Calculated properties

## Sc₅TiAu₄ (P4/mmm, #123)
r²SCAN results
Ti-site Vzz: 1.47 ×10²¹ V/m²
EFG asymmetry parameter η at the Ti site: 0.00
absolute value of the nuclear quadrupole coupling constant of titanium: 8.78 MHz
highest NQR transition frequency for Ti: 1.88 MHz

## 51R-SiC (R3m, #160)
r²SCAN results
bulk/shear modulus ratio: 1.13
longitudinal sound velocity vL: 12.4 km s⁻¹
transverse wave speed cT: 7.93 km s⁻¹
Debye sound velocity vD: 8.71 km s⁻¹
T_Debye: 1191 K
κ_min: 3.3 W/(m·K)
experiment: SiC (phase not stated): longitudinal speed of sound = 12200 m/s (ceramic, density 3.1 g/cm3, acoustic microscopy pulse echo), transverse speed of sound = 7485 m/s (ceramic), Debye temperature = 1200 K (298 K)

## defect chalcopyrite ZnAl₂Te₄, vacant tellurium site, growth conditions most conducive to defect formation
r²SCAN+rVV10 with HSE06 band edges results
remark: further charges may be stable
energy of defect formation with the Fermi level at the gap centre: 1.95 eV

## ditungsten boride (101) [I4/mcm] on an aluminum nitride (11-20) [P6₃mc] substrate
r²SCAN+rVV10 results
remark: this method failed a lab check: work of separation
work per unit area to separate the interface into two free surfaces: 2.55 J m⁻²

## Ti₃VTe₈ (R-3m, #166)
r²SCAN with spin–orbit coupling results
magneto-crystalline anisotropy energy density K_MCA: -0.33 MJ/m³
MCA energy: -0.70 meV per magnetic atom
spin magnetization: 0.06 T

## HfVCr (Imma)
r²SCAN results
average volume per atom: 16.0 Å3/atom

## Pd₄AgAu₄ (I4/mmm, #139)
r²SCAN results
average volume per atom: 16.3 Å3/atom

## NaSr₂PuO₆ (P2₁/c, #14), at T = 300 K
r²SCAN results
median phonon mean free path for heat conduction: 18 nm
median vg of heat-carrying phonons: 2.4 km s⁻¹
median τ of heat-carrying phonons: 8.0 ps

## Ta₄NbGe₃(001) surface (I4/mcm, #140), slab thickness = 11.4 Å
PBEsol results
workfunction: 4.28 eV

## KLiO (P4/nmm, #129)
r²SCAN results
average volume per atom: 12.9 Å3/atom

## C₁₁H₁₀CrO₃ (P2₁/m, #11)
r²SCAN+rVV10 results
electron density-of-states effective mass: 3.5 m_0
300 K effective density of conduction-band states NC: 1.6e+20 per cm³
energy of the next conduction band above the lowest one: 0.00 eV
mh: 11 m_0
density of states effective mass of holes: 10 m_0
hole effective density of states (Nv) at 300 K: 8.1e+20 per cm³

## NaDyPd₆O₈ (Pm-3, #200), at T = 300 K
r²SCAN results
median phonon mean free path for heat conduction: 67 nm
median vg of heat-carrying phonons: 2.7 km s⁻¹
median τ of heat-carrying phonons: 23 ps